First-principles data

When AuTlI₄ in #15 is calculated with r²SCAN+rVV10, the magnetic moment is 0.00 μB/formula unit. We ran DFT (PBEsol) on Ni₆PtCo₂Fe₃ in #6 (remark: another spin order may be lower) and found that its magnetic moment is 15.04 μB/formula unit. We ran DFT (r2SCAN) on Zn₂Ge₃O₈ in #212 and found that its magnetic moment is 0.00 μB/formula unit. We ran SOGGA on Ni₄VZr₂Si₄ in #44 (remark: another spin order may be lower) and found that its magnetic moment is 0.85 μB/formula unit. We ran DFT (PBEsol) on TiPt₄CoRu₂ in #123 (remark: not the ground state) and found that its magnetic moment is 2.77 μB/formula unit. We ran DFT (r2SCAN) on AuNiAgO₄ in #10 and found that its magnetic moment is 0.00 μB/formula unit. When CrLi₂F₄ in #12 is calculated with DFT (r2SCAN), the magnetic moment is 0.00 μB/formula unit. When Li₃Rb₂CsSb₂ in #166 is calculated with DFT (r2SCAN), the magnetic moment is 0.00 μB/formula unit. When Cu₂LiIO₆ in #12 is calculated with DFT (r2SCAN), the magnetic moment is 0.00 μB/formula unit. When Na3Au in Cmme is calculated with DFT (PBEsol), the magnetic moment is 0.00 μB/formula unit. We ran BEEF-vdW on Zn₂GdGe₂ in #139 (remark: another spin order may be lower) and found that its magnetic moment is 6.93 μB/formula unit. We ran DFT (r2SCAN) on Ce3PI3 in I4132 (remark: the magnetic order is undecided) and found that its magnetic moment is 3.90 μB/formula unit. When Nb2ZrMoO8 in Pmm2 is calculated with revTPSS (remark: another spin order may be lower), the magnetic moment is 3.91 μB/formula unit. When HfCo4B in P6/mmm is calculated with DFT (r2SCAN), the magnetic moment is 0.00 μB/formula unit. We ran DFT (r2SCAN) on cubic Sn₂K₂O₃ and found that its magnetic moment is 0.00 μB/formula unit. We ran DFT (r2SCAN) on CaBO₃H in #4 and found that its magnetic moment is 0.00 μB/formula unit.